Calculated properties

We ran DFT (r2SCAN) on ErTl (Pm-3m) and found that its electronic DOS at the Fermi energy is 0.72 per eV per atom.